Q: What does r²SCAN+rVV10 give for CmAs (space group Fm-3m)?
A: The interband contribution to ε2 at 0.5 eV is 11, the interband contribution to ε2 at 0.75 eV is 13, the interband contribution to ε2 at 1 eV is 10, the interband contribution to ε2 at 1.25 eV is 10, the interband contribution to ε2 at 1.5 eV is 10 and the interband contribution to ε2 at 2 eV is 9.7.